r2SCAN+rVV10 with HSE06 band edges predicts that LiNb6Cl19 (Pmma) (remark: only lower bounds) has an n-type doping limit below the CBM of -0.18 eV.
DFT (r2SCAN) gives Ca2Au6Si3 (P-62m) a maximum ρλ over the transport axes of 25.0 ×10⁻¹⁶ Ω m².
DFT (r2SCAN) predicts that V4WFe (P4/mmm) has a nearest-neighbour bond length d(V–Fe) of 2.56 Å, a minimum V–V interatomic distance of 2.59 Å and a nearest-neighbour bond length d(V–W) of 2.63 Å.
DFT (r2SCAN) predicts that K4Ac3CdO8 (C2/m) has an atomic volume of 19 Å³/atom.
DFT (r2SCAN) predicts that Sr2GeAsN (P21/m) has a per-atom electron population of the occupied As(4p) states of 4.2, a normalized first moment of the occupied As 4p projected density of states about the VBM of -2.61 eV, a per-atom electron population of the occupied N(2p) states of 4.6 and a normalized first moment of the occupied N 2p projected density of states about the VBM of -2.99 eV.
hybrid DFT (HSE06) gives Al on Mg's site in AgMg2InSe4 (Cm) (site 2a at 0.74 0 0.09) a charge-state transition level (1+/0) referenced to the VBM of 1.13 eV and a charge-state transition level (1+/0) under the CBM of 0.03 eV.
DFT (r2SCAN) predicts that Sc2Rh3Zn (P-3m1) has an ε2 at 3 eV excluding the intraband (Drude) term of 10 and an ε2 at 5 eV excluding the intraband (Drude) term of 14.
r2SCAN shifted to the HSE06 gap predicts that K2NiF4-type Ca2GeO4 (I4/mmm) has a long-wavelength refractive index of 1.86, an optical dielectric constant of 3.45, an optical constant n at 589 nm of 1.88, an optical birefringence (λ → ∞) of 0.027, a birefringence at 589 nm of 0.029 and an Abbe number (νd) of 49.